First-principles data

Within r2SCAN, the 3d core orbital of lanthanum in tetragonal BaLa₂O₅Pt in P4/mbm (reference: fcc lanthanum, in space group 225) is found to have an initial state part of the shift of -2.38 eV.